First-principles data

Co6 Cu1 Ti5 (Immm) by r2SCAN+rVV10 → E_form -0.3 eV/atom
Ca3 Hf1 N6 Zr2 (C2/m), Mn_Hf center by r2SCAN with HSE06 band edges (remark: further charges may be stable) → unpaired electron number in the q = 0 state 3
Ti2VO5 (Cc), transition: Néel by HSE06 fit to orders → Néel temperature in the mean-field approximation from a fit to HSE06 energies of magnetic configurations 140 K, Curie–Weiss temperature Θ_CW from a spin-model fit to HSE06 energies of magnetic orders -119 K, spin-wave bandwidth (HSE06, total-energy mapping) 28 meV, magnon speed from a fit to HSE06 energies of magnetic configurations 12.1 km/s
C1 Co1 Y1 (P4_2/mmc), 300 K by DFT-r2SCAN → percentage ratio of third-order to harmonic forces under classical thermal sampling 15, Γ_4ph as a percentage of Γ_total for heat-carrying phonons 10, off-diagonal contribution to lattice thermal conductivity in percent 1